Ba2Ca2BiSbO (I4mm), electron transport by r²SCAN + spin-orbit coupling (remark: The undoped crystal's own electrons and holes change the coefficient by 10 μV/K or more up to 10¹⁸ per cm³ at 600 K and up to 10¹⁹ at 900 K, and the second set's often at heavier doping and lower temperature too. Those values hang on the gap, and on giving electrons and holes the same relaxation time. r2SCAN usually makes a gap too narrow. HSE06 gives these bands a gap of 0.39 eV) => thermoelectric power at 600 K and a carrier density of 1e+18 cm⁻³ -128 μV K⁻¹, thermoelectric power at 600 K and a carrier density of 1e+19 cm⁻³ -207 μV K⁻¹, thermoelectric power at 600 K and a carrier density of 1e+20 cm⁻³ -83 μV K⁻¹
(ClO2)GeF5 (C2221) by r²SCAN+rVV10 => Cl–O nearest-neighbor distance 1.41 angstrom, Ge–F nearest-neighbor distance 1.74 angstrom
BiSbOS2 (P4/nmm) by r²SCAN+rVV10 => energy offset between the first and second valence bands 0.00 eV
CuZnGa2 (Cmcm), -3% biaxial strain in the (010) plane by HSE12+SOC => N(E) within ~0.2 eV of EF 0.227 states/eV per atom, E_strain 11.91 meV per atom, average in-plane stress (tensile positive) -4.129 GPa
Li3MnF5 (P-1) by r²SCAN+U => energy above the convex hull 59 meV per atom, density 3.08 g/cm^3
La5Gd3O12 (P1) by DFT-r2SCAN => 5d orbital population per La atom (occupied states) 1.2, centre of gravity of the occupied La 5d states with respect to the top of the valence band -1.78 eV, 4f orbital population per La atom (occupied states) 0.2, centre of gravity of the occupied La 4f states with respect to the top of the valence band -0.87 eV, 5d orbital population per Gd atom (occupied states) 1.2, centre of gravity of the occupied Gd 5d states with respect to the top of the valence band -1.74 eV
(110)-oriented Co3GaAl2 surface (P4/mmm), 6.0 Å film by DFT-r2SCAN => N(E) within ~0.2 eV of EF 0.783 states/eV per atom
Rb4OBrI (I4mm) by SCAN+rVV10 => electron effective mass m* 0.37 m0
FeAl2TeO8 (Cmmm), at 600 K by r²SCAN+U => phonon frequency below which 50% of the heat is carried 130 cm^-1, phonon frequency below which 90% of the heat is carried 387 cm^-1
CsRbNbCl4Br2 (I-4m2), +3% uniaxial strain along [001], other dimensions held by r²SCAN-L => calculated E_gap 0.0 eV
I4/mmm Ba2SnO4(001) on F-43m ZnTe(110) by r²SCAN+rVV10 => work of separation 0.49 J/m^2, minimum atom–atom distance between film and substrate 1.86 angstrom, interfacial dipole -2.92 eV
Sc6Cu2Ge (Immm) by DFT-r2SCAN => V/N 20 A^3/atom
Ca3Zr2O7 (Cmcm) by DFT-r2SCAN (remark: has imaginary modes; without LO-TO splitting) => highest Γ-point phonon frequency 787 cm^-1
Ni5GeTe2 (I4/mmm) by r²SCAN+rVV10 => Ni–Ge nearest-neighbor distance 2.47 angstrom, nearest-neighbour Ni–Ni distance 2.47 angstrom, Ni–Te nearest-neighbor distance 2.49 angstrom
Ca3EuPt2Si6 (P6/mmm) by DFT-r2SCAN => V/N 21 A^3/atom
TiPd4Zn3 (P21/m), (001) surface, slab: large by DFT-r2SCAN => adsorption energy E_ads of O at the r2SCAN level 0.67 eV, CO adsorption energy (r2SCAN) -0.96 eV, r2SCAN adsorption energy of O relative to that of CO 1.63 eV